DFT results

HSE06 hybrid DFT gives the AlCa3P3 (101) surface [Pnma] (Ca (out of CaP) termination above P (out of CaP) and Ca, from the bulk band edges) a surface electron affinity of 1.75 eV.
revTPSS gives a two-dimensional (2D) nanosheet of InSe an electron affinity of 4.26 eV.